With PET-OMat-S (machine-learned potential), we obtain for Ru₂CoRh (space group Pmm2, No. 25) (remark: not the ground state) a unit cell volume (Z = 1) of 52.51 Å³.
With PBEsol, we obtain for SnHfO₄ (space group Cc, No. 9) a volume of the unit cell (24 atoms) of 701.3 Å³ and a volume per atom of 29.22 Å³.
Calculations on Ta₄GaTe₄Se₄ (space group F4̄3m, No. 216) with PET-MAD-S 1.6 (machine-learned potential) yield a cell volume V of 1330 Å³ and a number of formula units Z of 4.
Calculations on Li₃Al₂CrO₆ (space group C2/m, No. 12) with r2SCAN+U yield a cell volume (24 atoms) of 198.5 Å³.
With PBE, we obtain for AlInGa₂O₆ (space group R3, No. 146) a conventional cell volume (hexagonal axes, 30 atoms) of 313.0 Å³.
With PBE0, we obtain for GdScWO₆ (space group Pna2₁, No. 33) a unit cell volume (36 atoms) of 443.5 Å³.
Calculations on RuNi₂Cu₂ (space group R3̄m, No. 166) with PET-OMat-S (machine-learned potential) yield a volume of the unit cell (hexagonal axes) of 178.6 Å³ and a number of formula units Z of 3.
With PBEsol, we obtain for Ga2Al3N5 (space group R3m) a volume of the conventional unit cell (hexagonal axes) of 325.2 Å³, a number of formula units Z of 3 and a volume per atom of 10.84 Å³.